Calculated properties

rhombohedral Sb2Te3 in R-3m, No. 166, temperature: 600, doping: 21; a relaxation time of 10 fs in r²SCAN with spin-orbit coupling; power factor S²σ at optimal electron doping at 600 K for a relaxation time of 10 fs: 55.9 μW/(cm K²); peak thermoelectric power factor (PF) for holes at 600 K with a constant relaxation time of 10 fs: 51.4 μW/(cm K²)
BaMg2P2 in P-3m1, No. 164, temperature: 600, doping: 21; a relaxation time of 10 fs in r²SCAN with spin-orbit coupling; power factor S²σ at optimal electron doping at 600 K for a relaxation time of 10 fs: 39.4 μW/(cm K²); peak thermoelectric power factor (PF) for holes at 600 K with a constant relaxation time of 10 fs: 49.9 μW/(cm K²)
Na2PtH4 in I4/mmm, temperature: 600, bands: hse06, doping: 21; Boltzmann transport at a constant relaxation time (r²SCAN's bands fitted to HSE06's, without spin-orbit coupling); power factor S²σ at optimal electron doping at 600 K for a relaxation time of 10 fs: 9.0 μW/(cm K²); maximum n-type power factor along the best axis at 600 K (τ = 10 fs): 12.4 μW/(cm K²); n-type PF_best/PF_worst at 600 K and the optimal doping for the best axis: 1.7; Seebeck coefficient at 600 K and a hole concentration of 10²¹ cm⁻³ in the constant relaxation time approximation: 195 μV/K; conductivity mass for p-type doping of 10²¹ cm⁻³ at 600 K: 3.54 m0; p-type Fermi surface complexity factor Nv*K* (10²¹ cm⁻³, 600 K): 1.5
α-GaGeTe, temperature: 600, doping: 20; a relaxation time of 10 fs in r²SCAN with spin-orbit coupling; power factor S²σ at optimal electron doping at 600 K for a relaxation time of 10 fs: 34.6 μW/(cm K²); peak thermoelectric power factor (PF) for holes at 600 K with a constant relaxation time of 10 fs: 8.5 μW/(cm K²)
KLi3TiSe4 in P-43m, No. 215, temperature: 600, doping: 21; a relaxation time of 10 fs in r²SCAN with spin-orbit coupling; power factor S²σ at optimal electron doping at 600 K for a relaxation time of 10 fs: 23.4 μW/(cm K²); peak thermoelectric power factor (PF) for holes at 600 K with a constant relaxation time of 10 fs: 28.1 μW/(cm K²)
Cu2ZnSnSe4 in Pmm2, No. 25, temperature: 600, doping: 20; a relaxation time of 10 fs in r²SCAN with spin-orbit coupling; power factor S²σ at optimal electron doping at 600 K for a relaxation time of 10 fs: 16.6 μW/(cm K²); peak thermoelectric power factor (PF) for holes at 600 K with a constant relaxation time of 10 fs: 32.9 μW/(cm K²)